Computed values

We ran GW (G0W0 from r²SCAN) on tetragonal ordered BeGe0.5Si0.5N2 (I-4, No. 82) and found that its calculated direct band gap is 5.51 eV, its renormalisation factor Z at the valence-band maximum is 0.81, its quasiparticle weight at the conduction band minimum is 0.85, its calculated band gap including spin-orbit coupling is 5.39 eV and its calculated minimum direct band gap with spin-orbit coupling is 5.50 eV.
When rhombohedral BaPdF6 (R-3m, No. 166) is calculated with r2SCAN, the modulus of elasticity in shear is 24.9 GPa, the modulus of elasticity is 65.2 GPa, the Poisson ratio is 0.31, the volumetric mass density is 5.13 g cm⁻³, the modulus of hydrostatic compression is 56.8 GPa and the universal elastic anisotropy index is 0.48.